Calculated properties

HSE06 predicts that Mo migration by the interstitial mechanism in Al2O3 (space group C2/m) (θ-phase, charge +2, unpaired electrons: 2) has a migration barrier Em in the [0 1 0] direction of 0.94 eV.

RPBE predicts that A15 Mo₃Pt (slab: large) (remark: −1.85 eV and −2.03 eV on other faces) has a ΔE_N (RPBE) of -1.62 eV.

HSE06 predicts that the complex formed by cadmium at the indium position and cadmium at the indium position in ZB indium(III) phosphide (remark: the host may rearrange around Cd_In–Cd_In(0)) has a binding energy Eb (energy cost of separating the pair) for neutral pair from neutral constituents of 0.05 eV.

SG4 gives Sr₃SbBr₃ (space group Pm3̄m, #221) a mean atomic volume of 36.9 Å³/atom.

r²SCAN gives LiPr₄Ge₄ (space group Pnma, #62) an electronic density of states at the Fermi level N(EF) of 0.42 per eV per atom.

r²SCAN+rVV10 with HSE06 band edges gives Im-3m V(100) on Fm-3m MgO(100), fit 2 (remark: this method failed a lab check: a barrier's change between two metals on one substrate) a Schottky barrier Φn of 2.04 eV and a Schottky barrier Φp of 4.65 eV.

r²SCAN gives ε-Cu₃Sn (space group Cmcm, #63) a total DOS at the Fermi energy calculated with SOC of 0.26 per eV per atom.

r²SCAN predicts that Ti₄PdPt (space group P4/mmm, #123) has a theoretical bandgap energy of 0.00 eV.

r²SCAN predicts that Ti₂Ru₅SiB₂ (space group P4/mbm, #127) has a worst-axis ρ0λ of 32.6 ×10⁻¹⁶ Ω m².

r²SCAN predicts that the (10-10) surface of BaSn3 (space group P63/mmc) (slab: large) has a meta-GGA (r2SCAN) adsorption energy for *H of 0.31 eV.

r²SCAN predicts that SrCu2 (space group C2/m) has a theoretical bandgap energy of 0.00 eV.

r²SCAN gives PdVS₂ (space group R3̄m, #166) an absorptive part of the interband relative permittivity at 3 eV of 8.2 and an absorptive part of the interband relative permittivity at 5 eV of 7.2.